According to HSE06 with spin-orbit coupling, CaBiO2Br (#63) has a HSE06 band gap including spin-orbit coupling of 4.11 eV, a valence-band-edge spin splitting calculated with HSE06 of 0.000 meV, a HSE06 valence-band-edge Rashba constant of 0.00 eV Å, a HSE06 spin splitting at the conduction band minimum of 0.000 meV, a Rashba spin-orbit coupling parameter at the bottom of the conduction band in HSE06 of 0.00 eV Å and a ΔE_valley (VBM, HSE06) of 0.000 meV.